compound & space group & system & functional & remark & result \\
\hline
rhombohedral ZnAl4As4Te & R3m, rhombohedral & - & vdW-DF & doubtful: it includes the strain energy of another functional's geometry & formation energy -0.5 eV/atom \\
tetragonal Nb2In & I4/mmm, tetragonal & - & r²SCAN & - & bulk modulus 142 GPa \\
monoclinic CsAu2Sn2 & C2/m, monoclinic & - & r2SCAN, from the optical spectrum & - & plasma energy of the free electrons 3.66 eV \\
In2Al4As3Sb3 & P3m1 & neutral In vacancy (next to 4 As), 48-atom cell, from the pure elements & GGA-PBEsol & - & formation energy 3.0 eV \\